Mn2Fe3Ga3 (Pmmm)
functional: DFT-r2SCAN
computed band gap: 0.0 eV

WC-type HfS, -2.4% biaxial strain parallel to (11-20)
functional: DFT-HSE06
computed band gap: 0.0 eV

Ce2PuS6 (Immm)
functional: DFT-HSE06
computed band gap: 1.4 eV

Na2PdH4 (I4/mmm)
functional: DFT-HSE06
computed band gap: 3.5 eV

BaB6 (Pm-3m)
functional: BLYP
computed band gap: 0.1 eV

CaV2(PO4)2 (C2/c)
functional: r2SCAN+U
computed band gap: 1.9 eV

VMoSe3Te (P3m1)
functional: HSE06+D3(BJ)
computed band gap: 0.0 eV

Y5GaTe4 (I4/m)
functional: r2SCAN+rVV10
computed band gap: 0.0 eV

Ca3RuN3 (P6_3/m)
functional: DFT-HSE06
computed band gap: 0.0 eV

CdHfF6 (R-3)
functional: SCAN0
computed band gap: 9.2 eV

Ag2HfSeO6 (Fm-3m)
functional: DFT (LDA)
computed band gap: 1.4 eV

Rb2MgCdF6 (Fm-3m), -2% biaxial strain parallel to (001)
functional: HLE16
computed band gap: 7.2 eV

Bi2WO6 (Aea2)
functional: DFT-PBEsol
computed band gap: 2.0 eV

Cs2NdSmSe4 (P2/m)
functional: DFT-HSE06
remark: 4f levels left out
computed band gap: 2.5 eV

Hg2SnSiP4 (C2)
functional: DFT-HSE06
computed band gap: 1.2 eV

(OF2)(PF5) (P1)
functional: DFT-HSE06
computed band gap: 6.3 eV

BaMnO3 (P-6m2)
functional: r2SCAN+U
computed band gap: 2.3 eV

Ba3U2SnS9 (P-3m1)
functional: DFT-HSE06
computed band gap: 0.9 eV

Ca4NdO(BO3)3 (Cm)
functional: DFT-HSE06
remark: 4f levels left out
computed band gap: 6.2 eV

La3NiInS7 (P6_3)
functional: DFT-HSE06
computed band gap: 3.0 eV

Mg2HgZn2Se5 (I-4m2)
functional: DFT-HSE06
computed band gap: 1.9 eV

Cd2TeSO8 (P-4m2), at 0.5 GPa
functional: SOGGA
remark: doubtful: the cell may not be fully relaxed
computed band gap: 2.1 eV

CuZn2Al6 (P-62m)
functional: DFT-HSE06
computed band gap: 0.0 eV

Ba2AgP (R-3m)
functional: r2SCAN+rVV10
computed band gap: 0.9 eV

Sc(NO3)3 (P2_1/c)
functional: r2SCAN+rVV10
computed band gap: 3.7 eV

Ba3Al2Sn3 (Cmcm)
functional: DFT-HSE06
computed band gap: 0.0 eV

Ca3Ga2As4 (C2/c)
functional: DFT-PBEsol
computed band gap: 0.5 eV

SrRhAl5 (P4/mmm)
functional: DFT-r2SCAN
computed band gap: 0.0 eV

Ba8AuTa7O16N8 (P4mm)
functional: DFT-HSE06
computed band gap: 0.9 eV

A15 Mo3Si, under uniaxial strain of -1.5% in the [001] direction
functional: DFT-HSE06
computed band gap: 0.0 eV
expt.: unstrained Mo3Si (Pm-3n): band gap 0 eV (a metal, no gap)

PdSnS2Te (C2/m)
functional: r2SCAN+rVV10
computed band gap: 1.0 eV

YMgZn (P-62m)
functional: DFT-r2SCAN
computed band gap: 0.0 eV